Computed values

Q: What does MEAM (force field) give for MoPd4 in R-3m (+1.5% biaxial strain in the (0001) plane, other dimensions held)?
A: The lowest q = 0 optical phonon frequency ν_opt (minus sign if imaginary) is 56.02 cm-1.

Task: estimate the r²SCAN result for Ba6ZnIn3 in P2_1/m.
Answer: calculated band gap E_g 0.00 eV

Task: estimate the GGA-PBEsol result for MnAu5 in P-62m.
Answer: ΔE_f -0.01 eV per atom

Task: estimate the r2SCAN with HSE06 band edges result for a Co atom occupying a Cu lattice site in CuInSeS in Cc (in the growth limit that most favours this defect) (remark: further charges may be stable).
Answer: E_form (E_F at midgap) 0.07 eV

Task: estimate the r2SCAN+rVV10 result for BaSrMnTe3 in Pnma.
Answer: conduction-band effective mass 0.62 m_e

Q: What does PBEsol+D3(BJ) give for Cs2RbZn3H9 in R-3m (remark: doubtful: it includes the strain energy of another functional's geometry)?
A: The ΔE_f is -0.11 eV per atom.

Task: estimate the PET-OMat-S (machine-learned potential) result for Sc4MoIr3 in I4/mmm.
Answer: lowest q = 0 optical phonon frequency ν_opt (minus sign if imaginary) 99.22 cm-1

Q: What does r2SCAN shifted to the HSE06 gap give for Er3CrS6 in Pnnm (remark: 4f levels left out)?
A: The calculated absorption onset relative to the band gap is 0.75 eV, the direct optical absorption onset E_onset at 10 μm⁻¹ is 2.74 eV, the α at 589 nm (direct transitions only) is 3.6 per μm and the photovoltaic efficiency limit of a 0.5 μm film from direct optical transitions is 14.5 %.

Task: estimate the HSE result for a Li atom occupying an Al site in a-Al40O60 (at.%) (remark: this method missed its lab check; a learned potential made the glass).
Answer: standard deviation over sites of the vertical charge transition level above the VBM, charge -1 to -2 0.48 eV

Q: What does r²SCAN give for MnPdCu6 in P-6m2?
A: The Re(ε) at 633 nm is -6.5 and the absorptive part ε_2 of the complex permittivity for 633 nm light is 19.

Q: What does r2SCAN+rVV10 give for RbCrP2Se5S2 in C2?
A: The m*_h (13° off [101]) is 5.9 m_e, the m_h* along b is 6.9 m_e and the m*_h (3° off [10−1]) is 11 m_e.

In experiments on NaCaP3O9 (P-1), the density is 2.865 g/cm³ (triclinic, crystalline polyphosphate fibre).
Task: estimate the r2SCAN+rVV10 result for NaCaP3O9 in P-1.
Answer: density 2.91 g/cc, energy relative to the most stable decomposition products -1 meV/atom and cohesive energy (E_coh) 5.49 eV per atom

Task: estimate the GGA-PBEsol result for NaCd2InSe3S in Cm.
Answer: v_L (polycrystal) 3.489 km/s, transverse acoustic velocity v_T in polycrystalline form 1.558 km/s and Debye temperature Θ_D from the average sound velocity 172.1 K

Task: estimate the r2SCAN+rVV10 result for C5H11NO2 in P2_1/c.
Answer: V_zz(N) -7.79 ×10²¹ V/m², N-site field-gradient asymmetry parameter 0.33, unsigned quadrupole coupling constant (QCC) of N 3.85 MHz and frequency of the uppermost N NQR line 3.21 MHz

Task: estimate the PET-OMAD-S (machine-learned potential) result for SnGe4S3Te2 in R3m (+0.8% biaxial strain in the (0001) plane).
Answer: E_strain 0.685 meV/atom and mean in-plane normal stress in the tension-positive convention 0.605 GPa

Q: What does r²SCAN give for Nb3Ni20B6 in Fm-3m?
A: The ħω_p (intraband, unscreened) is 2.38 eV, the first (lowest) plasmon energy is 20.28 eV, the −ε′/ε″ (633 nm) is 0.10, the solar absorptance of an opaque sample is 40 %, the visible light transmittance of a 10 nm film is 17 % and the mean ε2 over 800–2500 nm (interband only, no Drude term) is 44.